Simulation summary

When tetragonal F3 N1 Y2 (P$\bar{4}$m2, no. 115) is calculated with r2SCAN, the ΔH$_f$ is -3.5 eV/atom.
When monoclinic Br4 Cs1 In1 Mn1 (P2$_1$/m, no. 11) is calculated with r2SCAN+U+rVV10, the antiferromagnetic-to-paramagnetic transition temperature is 2.3 K, the mean-field transition temperature T$_{MF}$ is 4.6 K and the asymptotic Curie temperature is -7.3 K.
We ran HSE06 on orthorhombic Al2 Mo1 (Cmmm, no. 65) (on the lattice of TaAl2) and found that its frequency of the lowest Γ-point optical mode (negative values denote imaginary frequencies) is 122.3 cm⁻¹.
We ran r2SCAN+rVV10 on hexagonal molybdenum(IV) telluride and found that its heat capacity per unit mass at 300 K is 0.202 J/g·K.